At the r2SCAN level, ZrVSi (I4/mmm) shows a volumetric mass density of 5.73 g/cc, a formation energy ΔE_cp relative to the most competing phases of 13 meV/atom, a cohesive energy of 5.81 eV per atom and a density of states at the Fermi energy of 0.42 per eV per atom.